Calculated properties

[DFT (r2SCAN)] CuK2O3 (space group Immm) (remark: the magnetic order is undecided): magnetic moment per formula unit = 1.00 μB
[DFT (r2SCAN)] PdBaP2 (space group Cmcm): net magnetic moment = 0.00 μB/formula unit
[HSEsol] ZnS (space group P42/mnm): magnetic moment per formula unit = 0.00 μB
[mBEEF] NiYbC2 (space group Amm2) (remark: 4f moments left out): total magnetization = 0.00 μB per formula unit
[r2SCAN+rVV10] UAuRbTe3 (space group Cmcm): total magnetic moment = 0.00 μB per formula unit
[r2SCAN+rVV10] ZnTe (zinc telluride) (space group P6422): net magnetic moment = 0.00 μB per formula unit
[DFT (PBEsol)] Au2ZnO4 (space group I41/amd): total spin moment per formula unit = 0.00 μB
[hybrid DFT (HSE06)] Rh7Mn9Li7O32 (space group R3m) (remark: the magnetic order is undecided): magnetic moment = 3.00 μB/formula unit
[hybrid DFT (HSE06)] Mg6Zn14UTe3O32 (space group C2): magnetic moment = 0.00 μB per formula unit
[DFT (r2SCAN)] Al4CrLa (space group Pmma): total magnetic moment = 2.76 μB per formula unit
[optB88-vdW] Ni3Pt (space group I4/mmm): magnetic moment = 2.30 μB per formula unit
[PBEsol+SOC] RuCo2Ag (space group P3m1) (remark: another spin order may be lower): magnetic moment per formula unit = 3.01 μB
[r2SCAN+U] RbCuCl3 (space group C2/c): total spin moment per formula unit = 0.00 μB
[DFT (PBE)] U2N2Se (space group P-3m1): total magnetic moment = 4.0 μB per formula unit
[DFT (r2SCAN)] RuLaGeO (space group P4/nmm): magnetic moment per formula unit = 0.00 μB
[r2SCAN+U+rVV10] CuSi2O4(OH) (space group P-1): total magnetic moment = 0.00 μB/formula unit
[r2SCAN+rVV10] AlTlNa2Te4 (space group I-42m): total spin moment = 0.00 μB per formula unit
[DFT (PBE)] Co8Nb3Ta (space group R3m) (remark: another spin order may be lower): net moment per formula unit = 1.43 μB
[LDA (VWN)] NiSnPF (space group P4/mmm) (remark: another spin order may be lower): total magnetic moment per formula unit = 0.73 μB
[PBE+U] MnSr2S3O9 (space group P-1) (remark: another spin order may be lower): net moment per formula unit = 5.00 μB
[DFT (r2SCAN)] Ti3ScN4 (space group R-3m): total spin moment per formula unit = 0.00 μB
[DFT (r2SCAN)] Mg3B4O (space group R3m): total magnetic moment = 0.00 μB/formula unit
[r2SCAN+rVV10] NbOCl2 (niobium(IV) oxychloride) (space group C2): magnetic moment per formula unit = 0.00 μB
[PBE+U] TlMn2AgO4 (space group P63/mmc) (remark: another spin order may be lower): magnetic moment = 7.70 μB/formula unit
[DFT (LDA)] In4Co2Fe (space group I4/mmm) (remark: doubtful): magnetic moment = 0.19 μB/formula unit
[rev-vdW-DF2] Ni2OSBr2 (space group Pmm2): net magnetic moment = 0.44 μB per formula unit
[r2SCAN0] BeMg15O16 (space group R3m): total spin moment per formula unit = 0.00 μB
[r2SCAN+U+rVV10] Cu2LiCs2Br6 (space group C2/m): total spin moment per formula unit = 0.00 μB
[TPSS] AgCo4Pd (space group F-43m) (remark: another spin order may be lower): total magnetic moment = 7.44 μB per formula unit
[DFT (r2SCAN)] GaPdZr4 (space group P4/mcc): total magnetization = 0.00 μB per formula unit
[DFT (r2SCAN)] CoTaP (space group Pnma): total magnetization per formula unit = 0.73 μ_B
[hybrid DFT (HSE06)] BaI2·2H2O (space group C2/c): net moment per formula unit = 0.00 μB